## Lu2O2S (No. 164), valence-band holes
HSE06 + SOC results
highest power factor over relaxation time (300 K): 10 ×10¹⁰ W/(m K² s)
highest power factor over relaxation time (600 K): 29 ×10¹⁰ W/(m K² s)
highest power factor over relaxation time (900 K): 45 ×10¹⁰ W/(m K² s)

## rocksalt PbSe, valence-band holes
r²SCAN + SOC results
remark: The undoped crystal's own electrons and holes change the coefficient by 10 μV/K or more up to 10¹⁸ per cm³ at 300 K, up to 10¹⁹ at 600 K and up to 10²⁰ at 900 K, and the second set's often at heavier doping and lower temperature too. Those values hang on the gap, and on giving electrons and holes the same relaxation time. r2SCAN usually makes a gap too narrow. HSE06 gives these bands a gap of 0.14 eV
highest power factor over relaxation time (with a coefficient of at least 100 microvolt per K, 300 K): 3.7 ×10¹⁰ W/(m K² s)
highest power factor over relaxation time (with a coefficient of at least 100 microvolt per K, 600 K): 91 ×10¹⁰ W/(m K² s)

## InOBr (Pmmn), holes
HSE06 + SOC results
highest power factor over relaxation time (300 K): 17 ×10¹⁰ W/(m K² s)
highest power factor over relaxation time (600 K): 44 ×10¹⁰ W/(m K² s)
highest power factor over relaxation time (900 K): 61 ×10¹⁰ W/(m K² s)

## YO(OH) (No. 11), conduction electrons
r²SCAN + SOC results
highest power factor over relaxation time (300 K): 5.6 ×10¹⁰ W/(m K² s)
highest power factor over relaxation time (600 K): 20 ×10¹⁰ W/(m K² s)
highest power factor over relaxation time (900 K): 38 ×10¹⁰ W/(m K² s)

## InBr3 (No. 12), conduction electrons
HSE06 + SOC results
highest power factor over relaxation time (with a coefficient of at least 100 microvolt per K, 300 K): 5.2 ×10¹⁰ W/(m K² s)

## Sb3AsS6 (No. 26), valence-band holes
HSE06 + SOC results
highest power factor over relaxation time (300 K): 10 ×10¹⁰ W/(m K² s)
highest power factor over relaxation time (600 K): 18 ×10¹⁰ W/(m K² s)
highest power factor over relaxation time (900 K): 29 ×10¹⁰ W/(m K² s)

## BiTe2 (No. 12), valence-band holes
HSE06 + SOC results
highest power factor over relaxation time (300 K): 10 ×10¹⁰ W/(m K² s)
highest power factor over relaxation time (600 K): 31 ×10¹⁰ W/(m K² s)
highest power factor over relaxation time (900 K): 47 ×10¹⁰ W/(m K² s)

## Y2ZnPtO6 (No. 14), valence-band holes
r²SCAN + SOC results
highest power factor over relaxation time (300 K): 9.2 ×10¹⁰ W/(m K² s)
highest power factor over relaxation time (600 K): 14 ×10¹⁰ W/(m K² s)
highest power factor over relaxation time (900 K): 14 ×10¹⁰ W/(m K² s)

## MgAl2Te3Se (No. 1), conduction electrons
HSE06 + SOC results
highest power factor over relaxation time (with a coefficient of at least 100 microvolt per K, 300 K): 4.4 ×10¹⁰ W/(m K² s)
highest power factor over relaxation time (with a coefficient of at least 100 microvolt per K, 600 K): 37 ×10¹⁰ W/(m K² s)

## BaAgBiSe3 (No. 11), conduction electrons
HSE06 + SOC results
highest power factor over relaxation time (300 K): 6.0 ×10¹⁰ W/(m K² s)
highest power factor over relaxation time (600 K): 12 ×10¹⁰ W/(m K² s)
highest power factor over relaxation time (900 K): 16 ×10¹⁰ W/(m K² s)

## ZrSn2Se4 (Pbam), holes
r²SCAN + SOC results
remark: The undoped crystal's own electrons and holes change the coefficient by 10 μV/K or more up to 10¹⁸ per cm³ at 600 K and up to 10¹⁹ at 900 K, and the second set's often at heavier doping and lower temperature too. Those values hang on the gap, and on giving electrons and holes the same relaxation time. r2SCAN usually makes a gap too narrow. HSE06 gives these bands a gap of 0.99 eV
highest power factor over relaxation time (300 K): 5.8 ×10¹⁰ W/(m K² s)
highest power factor over relaxation time (600 K): 16 ×10¹⁰ W/(m K² s)
highest power factor over relaxation time (900 K): 26 ×10¹⁰ W/(m K² s)

## NaHgPO4 (No. 63), conduction electrons
HSE06 + SOC results
highest power factor over relaxation time (300 K): 3.2 ×10¹⁰ W/(m K² s)
highest power factor over relaxation time (600 K): 8.9 ×10¹⁰ W/(m K² s)
highest power factor over relaxation time (900 K): 16 ×10¹⁰ W/(m K² s)